First-principles data

At the r2SCAN+rVV10 level, P63/mmc Co(0001) on R-3m CdCN2(01-12) (remark: this method failed a lab check: work of separation) shows an interfacial work of separation of 1.20 J m⁻².
At the r²SCAN level, hexagonal Sc₃IrGa₅ (P6̄2m, #189) shows a formation energy of -0.8 eV atom⁻¹.
At the GGA-PBEsol level, La2PtAuGa4Al8 (I4/mmm) shows a C44 of 68.89 GPa, a Voigt-Reuss-Hill Poisson ratio ν_VRH of 0.259, a speed of sound (longitudinal, polycrystalline) of 5.145 km/s, an aggregate shear-wave velocity V_S of 2.935 km/s and a Debye temperature from elastic constants of 364.9 K.
According to HSE, the trigonal BaPdWO₆(112̄0) surface (P312, #149) (outermost layer O, subsurface O, from the bulk band edges) has a surface ionization energy of 7.7 eV.
At the r2SCAN+U level, monoclinic BaMn₂O₄ (P2₁/m, #11) shows a barium electric field gradient (V_zz) of -18.3 ×10²¹ V/m², a η_Q(Ba) of 0.33, a magnitude of e²qQ/h at the Ba site of 105 MHz and a Ba NQR frequency ν_NQR (highest line) of 53.3 MHz.
At the r2SCAN with HSE06's shift level, Si₀.₆₂Al₀.₃₁B₀.₀₇O₁.₈₁ glass (remark: a learned potential made the glass) shows a theoretical Tauc bandgap E_g of 6.838 eV and a n at 633 nm of 1.486.
At the r²SCAN level, Ag3SnF8 (C222) shows a formation energy of -1.8 eV atom⁻¹.
According to MACE-MPA-0 (machine-learned potential), tetragonal YScCu₂O₂Te₂ (P4mm, #99) has a formation energy of -1.8 eV atom⁻¹.